r2SCAN+rVV10 gives Sr3SnSe2S2 in Cm, No. 8 a magnetic moment of 0.00 μB per formula unit.
PBEsol predicts that Nb5NiAl2 in I4/mcm, No. 140 has a magnetic moment of 0.00 μB per formula unit.